* Lu3O4F (space group R-3m, #166): PBE net spin moment 0.0 μ_B/atom
* MoMnTbO6 (space group C2/m, #12): r2SCAN+U (remark: 4f moments left out) net spin moment 0.0 μ_B/atom
* Cr3Si-type AlMo3: r2SCAN net spin moment 0.0 μ_B/atom
* YPtP (space group P-6m2): r2SCAN net spin moment 0.0 μ_B/atom
* AuCl (aurous chloride) (space group I41/amd, #141): optB86b-vdW net spin moment 0.0 μ_B/atom
* Li2Be3Si (space group P-3): r2SCAN net spin moment 0.0 μ_B/atom
* LiZr5Sn3 (space group P63/mcm): PBE net spin moment 0.0 μ_B/atom
* HgPt4U (space group F-43m, #216): PBE net spin moment 0.0 μ_B/atom
* LaLuIr4P4 (space group P4mm): r2SCAN net spin moment 0.0 μ_B/atom
* KSnF3 (potassium trifluorostannate(II)) (space group R3c, #161): rev-vdW-DF2 net spin moment 0.0 μ_B/atom
* Ba3SnS (space group Pnma): r2SCAN+rVV10 net spin moment 0.0 μ_B/atom
* MnRbClF3 (space group P-62m, #189): r2SCAN+U net spin moment 0.0 μ_B/atom
* B19 TiAu (space group Pmma): r2SCAN+rVV10 net spin moment 0.0 μ_B/atom
* NiLi3O3 (space group P42/mnm, #136): r2SCAN (remark: the magnetic order is undecided) net spin moment 0.0 μ_B/atom
* VWNb2O8 (space group Cmm2, #35), (010) slab, 6.8 Å thick film: r2SCAN (remark: not the ground state) net spin moment 0.3 μ_B/atom
* AcSI (space group P4/nmm, #129): vdW-DF-cx net spin moment 0.0 μ_B/atom
* AlCo2Si2 (space group P-3m1, #164): BEEF-vdW net spin moment 0.0 μ_B/atom
* ZnRhH (space group P4/mmm, #123): r2SCAN net spin moment 0.0 μ_B/atom
* Cu2LiPS4 (space group I-42m, #121): HSE06 net spin moment 0.0 μ_B/atom
* Ga3CuAs2Se2 (space group P-4m2, #115): HSE06 net spin moment 0.0 μ_B/atom
* ScGaO3 (space group R3m): r2SCAN net spin moment 0.0 μ_B/atom
* Ni7CrC (space group F-43m, #216): PBE net spin moment 0.5 μ_B/atom
* Th3Li2As2O4 (space group I4/mmm, #139): r2SCAN net spin moment 0.0 μ_B/atom
* alpha-germanium(II) sulfide: r2SCAN+D4 net spin moment 0.0 μ_B/atom
* Ca(BH4)2 (calcium tetrahydroborate) (space group I-42d, #122): HSE06 net spin moment 0.0 μ_B/atom
* Bi3LiO4Cl2 (space group Amm2, #38): r2SCAN+rVV10 net spin moment 0.0 μ_B/atom
* alpha-BIBO (space group C2, #5): HSE06 net spin moment 0.0 μ_B/atom
* Hg2BOF3 (space group P21/m): r2SCAN+rVV10 net spin moment 0.0 μ_B/atom
* BaTiO3 (barium metatitanate) (space group C2221, #20): r2SCAN net spin moment 0.0 μ_B/atom
* NaLaS2 (sodium lanthanum disulfide) (space group P63/mmc, #194): r2SCAN net spin moment 0.0 μ_B/atom
* Ca2Si (space group Fm-3m): r2SCAN net spin moment 0.0 μ_B/atom
* PtMg2O4 (space group Imma, #74): r2SCAN+rVV10 net spin moment 0.0 μ_B/atom